DFT results

Q: What does PBEsol give for ordered Sc$_{0.5}$In$_{0.25}$Al$_{0.25}$N [P4mm]?
A: The volume is 10.9 A^3/atom.

Task: estimate the r2SCAN+rVV10 result for TlPu$_{2}$I$_{6}$ [P$\bar{3}$1m].
Answer: volume 45.5 A^3/atom